At the r2SCAN+rVV10 level, a dilute Mn solute in trigonal Bi<sub>3</sub>Te<sub>2</sub>S (P-3m1) (remark: it replaces Bi) shows an E<sub>sol</sub> at the solubility limit of 0.61 eV, a misfit volume ΔV of -10.9 Å³ per solute atom and a μ<sub>solute</sub> of 4.3 Bohr magnetons.

At the r2SCAN meta-GGA level, dilute carbon-site nitrogen in Cr<sub>2</sub>AlC MAX phase shows an E<sub>sol</sub> at the solubility limit of 1.54 eV and a misfit volume ΔV of 0.3 Å³ per solute atom.

According to r2SCAN meta-GGA, a dilute Si solute in orthorhombic La-Ir-In compound LaIrIn<sub>2</sub> (Cmcm) (remark: it replaces In) has an E<sub>sol</sub> at the solubility limit of 1.17 eV and a misfit volume ΔV of -6.5 Å³ per solute atom.

At the r2SCAN meta-GGA level, a dilute Cu solute in orthorhombic Au-Sn compound AuSn<sub>2</sub> (Pbca) (remark: it replaces Au) shows an E<sub>sol</sub> at the solubility limit of 0.44 eV and a misfit volume ΔV of -7.5 Å³ per solute atom.